Computed values

According to r2SCAN+rVV10, Ag2CeRb2Te4 (C2/m, no. 12) has an electron effective mass mn* (density of states) of 24 m_e, an effective density of states at the conduction band edge at 300 K of 3e+21 cm⁻³, a spacing of the two lowest CBs of 0.01 eV, a hole effective mass of 1.0 m_e, a hole density-of-states effective mass of 2.6 m_e and an effective DOS Nv (T = 300 K) of 1e+20 cm⁻³. According to DFT (r2SCAN), MnSiN2 (Pna21) has a Mn rms displacement from equilibrium along a, ⟨u_a²⟩^(1/2), at 298 K of 0.075 angstrom, a r.m.s. amplitude of vibration of manganese parallel to the b axis at 298 K of 0.069 angstrom, an rms thermal displacement of Mn atoms parallel to c at 298 K of 0.073 angstrom, a Si rms displacement from equilibrium along a, ⟨u_a²⟩^(1/2), at 298 K of 0.055 angstrom, a r.m.s. amplitude of vibration of silicon parallel to the b axis at 298 K of 0.055 angstrom and an rms thermal displacement of Si atoms parallel to c at 298 K of 0.055 angstrom. At the DFT (r2SCAN) level, LaNiP2Rh (P4/nmm, no. 129) shows a cell volume per atom of 16.0 Å3/atom. According to SevenNet-0 (machine-learned potential), AuClIRb (R3m, no. 160) has a heat of formation of -1.07 eV per atom. At the DFT (r2SCAN) level, Ba3O5Sn (I4/mcm, no. 140) shows an energy separation ΔE to the next valence band of 0.00 eV. At the DFT (r2SCAN) level, FeNiSe4 (P2_1/c, no. 14) (absolute temperature 300 K) shows a cubic-to-harmonic force ratio in percent at classical thermal displacements of 13, a percent of heat-carrying phonon scattering due to four-phonon processes of 7 and a coherences' conductivity κC as a percentage of total lattice thermal conductivity of 2. At the HISS level, GaMgNi2 (P4/mmm, no. 123) (remark: doubtful: it relaxed to a cell whose proportions differ from the given one's by over 8%) shows a c13 of 120.2 GPa, a c33 of 176.1 GPa, a c44 of 84.41 GPa, a Hill-averaged Poisson ratio of 0.337, a longitudinal sound velocity vl (polycrystalline) of 5.394 km s⁻¹ and a shear sound speed (polycrystalline) of 2.673 km s⁻¹. According to r2SCAN+U, KO8S2V (C2/m, no. 12) has a F_vib including zero-point energy at 50 K of 91 meV/atom, a F_vib including zero-point energy at 100 K of 89 meV/atom, a F_vib including zero-point energy at 200 K of 79 meV/atom, a F_vib including zero-point energy at 298 K of 63 meV/atom, a F_vib including zero-point energy at 600 K of -17 meV/atom and a F_vib including zero-point energy at 1000 K of -175 meV/atom. At the DFT (r2SCAN) level, AlLaSe2 (Pm, no. 6) (absolute temperature 300 K) shows a phonon thermal conductivity (κph) of 5.8 W m⁻¹ K⁻¹, an isotopically pure lattice thermal conductivity of 6.1 W m⁻¹ K⁻¹, a polycrystalline lattice thermal conductivity (100 nm grain size) of 4.2 W m⁻¹ K⁻¹, a lattice thermal diffusivity (D_lat) of 3.7 mm²/s, a CV of 1.57 MJ/(m³ K) and an anharmonic phonon linewidth as a percentage of phonon frequency (weighted by heat capacity) of 0.94. At the DFT (r2SCAN) level, ScSn2YZn2 (P6_3/mmc, no. 194) shows a first-neighbor distance r(Zn–Sn) of 2.67 angstrom, a first-neighbor distance r(Y–Zn) of 2.93 angstrom and a first-neighbor distance r(Sc–Sn) of 3.04 angstrom. At the DFT (r2SCAN) level, Ca3Hf2ZrN6 (C2/m) shows a main component Vzz of the EFG tensor at Hf of 6.77 ×10²¹ V/m², an asymmetry parameter of the electric field gradient at Hf of 0.00, a magnitude of e²qQ/h at the Hf site of 552 MHz, a highest ν_NQR(Hf) of 118 MHz, a main component Vzz of the EFG tensor at Zr of 3.36 ×10²¹ V/m² and an asymmetry parameter of the electric field gradient at Zr of 0.01. At the DFT (r2SCAN) level, MoNi (Cmcm, no. 63) shows an optical dielectric constant (real part, 633 nm) of 1.9 and an imaginary part of the dielectric function at 633 nm of 40.